Calculated properties

formula, symmetry, case, experimental value, functional, remark, result
MgPd2Au6, P42/mnm, -, -, r2SCAN, -, DOS at EF with SOC 0.27 per eV per atom
monoclinic Cl₈Fe₂KRb, #12, -, -, r2SCAN+U+rVV10 shifted to the HSE06 gap, -, n(0) 1.69; ion-clamped dielectric constant 2.86; refractive index n (λ = 589 nm) 1.74; zero-frequency electronic birefringence Δn(0) 0.038; birefringence at a wavelength of 589 nm 0.045; reciprocal dispersive power 16
monoclinic Li₂MgPuSe₄, #10, -, -, r2SCAN shifted to the HSE06 gap, -, n(0) 2.73; ion-clamped dielectric constant 7.48; refractive index n (λ = 589 nm) 2.82; zero-frequency electronic birefringence Δn(0) 0.352; birefringence at a wavelength of 589 nm 0.329; direct absorption onset at α = 1 μm⁻¹ 1.42 eV
LiFePO4, Pnma, -, "formation enthalpy = -1616 kJ/mol (triphylite, 298 K)", r2SCAN+U, -, formation energy -2.36 eV per atom
Be2TeSe, I-42d, Li on Be's site, -, r2SCAN with HSE06 band edges, further charges may be stable, acceptor ionization energy (-1/0) 0.49 eV; trap depth Ec − Et (-1/0) 2.47 eV
monoclinic Br₃FPu₂, #12, -, -, r2SCAN+U, -, electric field gradient Vzz at F -1.32 ×10²¹ V/m²; F quadrupolar asymmetry parameter ηQ 0.02
wurtzite cadmium telluride, #186, positive charge carriers (holes), -, HSE06 + SOC, -, maximum S²σ/τ at 300 K 5.2 ×10¹⁰ W/(m K² s); maximum S²σ/τ at 600 K 14 ×10¹⁰ W/(m K² s); maximum S²σ/τ at 900 K 26 ×10¹⁰ W/(m K² s)
trigonal Ba₂CaO₃, #164, -, -, r2SCAN, -, volume per atom 18.6 Å^3/atom
orthorhombic ordered In₀.₅Al₀.₅N, #33, vacant indium site (Vac(In)), -, r2SCAN with HSE06 band edges, -, no-phonon line energy for electron trapping by the defect in charge state +3 1.67 eV; reorganization energy for electron capture by the q = +3 defect 0.62 eV; avg. phonon energy (e⁻ capture at q = +3) 57 meV; classical ΔEb for nonradiative electron capture at charge +3 0.44 eV; photoluminescence peak energy for radiative recombination of a conduction-band electron with the defect in charge state +3 1.05 eV; 300 K emission peak width (FWHM) for capture of a CBM electron by the +3 charge state 0.49 eV
monoclinic Cl₆Cu₂K₂Li, #12, -, -, r2SCAN+U+rVV10, -, transport spin polarisation -100 %
γ-palladium(II) chloride, -, positive charge carriers (holes), -, r2SCAN + SOC, "The undoped crystal's own electrons and holes change the coefficient by 10 μV/K or more up to 10¹⁸ per cm³ at 600 K and up to 10¹⁹ at 900 K, and the second set's often at heavier doping and lower temperature too. Those values, of which some even have their sign reversed, hang on the gap, and on giving electrons and holes the same relaxation time. r2SCAN usually makes a gap too narrow. HSE06 gives these bands a gap of 2.08 eV", maximum S²σ/τ at 300 K 9.6 ×10¹⁰ W/(m K² s); maximum S²σ/τ at 600 K 25 ×10¹⁰ W/(m K² s); maximum S²σ/τ at 900 K 34 ×10¹⁰ W/(m K² s)
monoclinic Nb₁₂O₃₃W, -, "+1% biaxial strain in the (100) plane, other dimensions held", -, LDA, -, calculated E_gap 1.86 eV
triclinic Cl₆Se₄Ta, #2, -, -, r2SCAN+rVV10, -, effective mass of electrons (24° from the normal to the a–c plane) 1.4 m_e; electron mass 18° off the [11̄1] direction 2.1 m_e; electron mass 19° off the [111̄] direction 5.8 m_e
tetragonal AlSe₆Si₂, #122, -, -, r2SCAN+rVV10, the magnetic order is undecided, site magnetic moment (max.) 0.09 μB; spontaneous magnetization 0.05 T; absolute value of the spin polarization at EF 72 %; energy of the lowest non-ferromagnetic order relative to the ferromagnetic state 3 meV per magnetic atom
Hg3ZnSeTe3, Pmm2, +0.8% biaxial strain in the (001) plane, -, PET-OMAD-S (machine-learned potential), -, volume per atom 31.5 Å^3/atom
orthorhombic Au₈Cu₂Ge, #71, -, -, r2SCAN, -, formation energy 0.06 eV per atom
NaAm(CO3)2, Pmc21, -, -, r2SCAN, -, magnetic moment 0.00 μ_B/atom
Mn2Zn5Ga, Pbam, "In substituting for Ga, 1 in 4", -, HSE06, -, average DOS within approximately ±0.4 eV of the Fermi level 0.305 states/eV per atom; spin polarization around the Fermi energy -34.74 %; net spin magnetization integrated over the cell 26.84 μB; maximum local spin moment 3.834 μB
Cs2KErF6, I4/m, -, -, r2SCAN, -, conduction-band effective mass 0.48 m_e
amorphous Hf40Ta30Zr30 oxide, -, -, -, r2SCAN with HSE06's shift, a learned potential made the glass, calculated Tauc gap energy ET 4.902 eV; n(633 nm) 2.129
monoclinic CuO₇P₂Pd, #5, -, -, r2SCAN+U, -, O 2p orbital occupancy per atom 5.0; DOS-weighted average of E − E_VBM over occupied O 2p states -4.40 eV
tetragonal Sb₂ZnZr, #123, -, -, r2SCAN, -, ħω_p 5.20 eV; square root of the mean-square Fermi velocity 8.29 ×10⁵ m/s; figure of merit ρ0λ 15.9 ×10⁻¹⁶ Ω m²; lowest free-carrier plasma energy 4.73 eV; maximum plasma frequency 6.03 eV; figure of merit ρλ along the optimal transport axis 12.4 ×10⁻¹⁶ Ω m²
tetragonal CoFe₂Pt, #123, -, -, r2SCAN, -, ħω_p 4.04 eV; square root of the mean-square Fermi velocity 4.18 ×10⁵ m/s; figure of merit ρ0λ 13.5 ×10⁻¹⁶ Ω m²; lowest free-carrier plasma energy 2.15 eV; maximum plasma frequency 4.70 eV; figure of merit ρλ along the optimal transport axis 10.2 ×10⁻¹⁶ Ω m²
hexagonal As₃LaMg₃, #194, -, -, r2SCAN + SOC, "The undoped crystal's own electrons and holes change the coefficient by 10 μV/K or more up to 10¹⁸ per cm³ at 900 K, and the second set's often at heavier doping and lower temperature too. Those values hang on the gap, and on giving electrons and holes the same relaxation time. r2SCAN usually makes a gap too narrow. HSE06 gives these bands a gap of 1.20 eV", S_undoped(600 K) with DOS scattering -446 μV/K; S_undoped(900 K) with DOS scattering -402 μV/K